Calculations on Zn$_3$Mg$_5$S$_8$ (space group No. 6) with DFT-r2SCAN yield a volume of the unit cell of 342.7 Å³ and a number of formula units Z of 1. With DFT-r2SCAN, we obtain for NbTaC (space group No. 26) a volume of the unit cell of 167.2 Å³ and a number of atoms in the cell of 12. With DFT-r2SCAN, we obtain for RuMgLaRaO$_6$ (space group No. 82) a volume of the unit cell of 259.4 Å³ and a number of atoms in the cell of 20. Calculations on hexagonal diamond silicon (space group No. 194) with DFT (LDA) yield a volume of the unit cell of 79.20 Å³ and a number of atoms in the cell of 4. Calculations on CoKS$_2$ (space group No. 164) with r²SCAN+rVV10 yield a volume of the unit cell (4 atoms) of 72.68 Å³ and a volume per atom of 18.17 Å³. Calculations on WReS2Se2 (space group P-6m2) with PBE+D3(BJ) yield a volume of the unit cell of 109.0 Å³, a number of atoms in the cell of 6 and a volume per atom of 18.17 Å³. Calculations on MgSrSe$_2$ (space group No. 166) with DFT-r2SCAN yield a volume of the unit cell (hexagonal axes) of 304.5 Å³ and a number of atoms in the cell of 12. Calculations on Mn2FeSi (space group F-43m) with DFT-r2SCAN (remark: not the ground state; doubtful: the run may have ended in a false, metastable or unconverged electronic or spin state) yield a volume of the unit cell (16 atoms) of 191.7 Å³ and a volume per atom of 11.98 Å³.